Bi2NiSc (P4/nmm) by PBEsol+DMFT → maximum long-time d-shell magnetic moment in the paramagnetic phase 0.059 μ_B, largest instantaneous d-electron local moment 0.941 μ_B, quasiparticle mass enhancement 1/Z 1.129